First-principles data

GGA-PBEsol gives Ca1 Cu1 In2 in Cmcm (1 GPa) a wavenumber of the lowest-lying optical phonon at the Brillouin zone centre (negative if imaginary) of 70.38 cm⁻¹.
DFT-LDA predicts that Co1 Ga1 Sn1 in F-43m has a wavenumber of the lowest-lying optical phonon at the Brillouin zone centre (negative if imaginary) of 166.3 cm⁻¹.
PET-OMat-S (machine-learned potential) gives Ni1 Ti1 Zr1 in P4/nmm (keeping the ZrTiPd lattice) (remark: doubtful: it relaxed to a cell whose proportions differ from the given one's by over 8%) a wavenumber of the lowest-lying optical phonon at the Brillouin zone centre (negative if imaginary) of 57.79 cm⁻¹.
HSEsol gives B1 Mn2 in I4/mcm a wavenumber of the lowest-lying optical phonon at the Brillouin zone centre (negative if imaginary) of 26.91 cm⁻¹.